Q: What does DFT-r2SCAN give for Sr3Ca13 in Amm2?
A: The closest Ca–Ca contact distance is 3.89 Å and the closest Sr–Sr contact distance is 3.98 Å.

Q: What does r2SCAN+U give for Ca2NiFeO6 in C2/m?
A: The nearest-neighbour bond length d(Fe–O) is 1.88 Å, the nearest-neighbour bond length d(Ni–O) is 1.91 Å and the nearest-neighbour bond length d(Ca–O) is 2.31 Å.

Q: What does r2SCAN+U give for Li2Co(PO4)F in Pnma?
A: The nearest-neighbour bond length d(P–O) is 1.52 Å, the nearest-neighbour bond length d(Li–F) is 1.87 Å, the nearest-neighbour bond length d(Li–O) is 2.00 Å and the nearest-neighbour bond length d(Co–O) is 2.03 Å.

Task: estimate the DFT-r2SCAN result for Gd2CoAl4Ge2 in I4/mmm.
Answer: nearest-neighbour bond length d(Co–Al) 2.43 Å, nearest-neighbour bond length d(Al–Ge) 2.79 Å and nearest-neighbour bond length d(Gd–Ge) 2.95 Å

Task: estimate the r2SCAN+U result for CaWF5 in P21/c.
Answer: nearest-neighbour bond length d(W–F) 2.03 Å and nearest-neighbour bond length d(Ca–F) 2.20 Å

Q: What does r2SCAN+rVV10 give for C7H9Cl2GaN in C2/m?
A: The nearest-neighbour bond length d(H–C) is 1.09 Å, the nearest-neighbour bond length d(N–C) is 1.34 Å, the closest C–C contact distance is 1.39 Å, the nearest-neighbour bond length d(N–Ga) is 2.01 Å and the nearest-neighbour bond length d(Ga–Cl) is 2.20 Å.

Q: What does r2SCAN+U give for SrTi4O8 in P-1?
A: The nearest-neighbour bond length d(Ti–O) is 1.88 Å and the nearest-neighbour bond length d(Sr–O) is 2.54 Å.

Q: What does DFT-r2SCAN give for Sc5ZrAu4 in P4/mmm?
A: The nearest-neighbour bond length d(Sc–Au) is 2.91 Å and the nearest-neighbour bond length d(Sc–Zr) is 3.21 Å.

Task: estimate the r2SCAN+rVV10 result for KHg2ScCl8 in P-1.
Answer: nearest-neighbour bond length d(Hg–Cl) 2.37 Å, nearest-neighbour bond length d(Sc–Cl) 2.43 Å and nearest-neighbour bond length d(K–Cl) 3.01 Å

Task: estimate the r2SCAN+rVV10 result for YMgSc4Se8 in R3m.
Answer: nearest-neighbour bond length d(Mg–Se) 2.55 Å, nearest-neighbour bond length d(Sc–Se) 2.56 Å and nearest-neighbour bond length d(Y–Se) 2.81 Å

Q: What does DFT-r2SCAN give for Na3YNp2S6 in C2/m?
A: The nearest-neighbour bond length d(Y–S) is 2.76 Å, the nearest-neighbour bond length d(Np–S) is 2.82 Å and the nearest-neighbour bond length d(Na–S) is 2.92 Å.

Task: estimate the r2SCAN+rVV10 result for CsGdBeS3 in Cmcm.
Answer: nearest-neighbour bond length d(Be–S) 2.08 Å, nearest-neighbour bond length d(Gd–S) 2.71 Å and nearest-neighbour bond length d(Cs–S) 3.51 Å

Task: estimate the r2SCAN+rVV10 result for C26H36Cd2N2S6 in P-1.
Answer: nearest-neighbour bond length d(H–C) 1.08 Å, closest C–C contact distance 1.39 Å, nearest-neighbour bond length d(N–C) 1.49 Å, nearest-neighbour bond length d(C–S) 1.76 Å and nearest-neighbour bond length d(Cd–S) 2.50 Å

Task: estimate the DFT-r2SCAN result for LaY4Ag5 in P4/mmm.
Answer: nearest-neighbour bond length d(Y–Ag) 3.09 Å and nearest-neighbour bond length d(La–Ag) 3.34 Å

Task: estimate the DFT-r2SCAN result for Ti3Pd4Cu2 in C2/c.
Answer: closest Cu–Cu contact distance 2.55 Å, nearest-neighbour bond length d(Pd–Cu) 2.60 Å, nearest-neighbour bond length d(Ti–Cu) 2.60 Å and nearest-neighbour bond length d(Ti–Pd) 2.61 Å

Task: estimate the DFT-r2SCAN result for ErMnNi4 in F-43m.
Answer: closest Ni–Ni contact distance 2.40 Å, nearest-neighbour bond length d(Mn–Ni) 2.83 Å and nearest-neighbour bond length d(Er–Ni) 2.84 Å